tetragonal TaMoN (space group P4/nmm) by PBEsol+SOC => resistivity at 300 K (a) 8.3 μΩ cm, resistivity at 300 K (c) 52 μΩ cm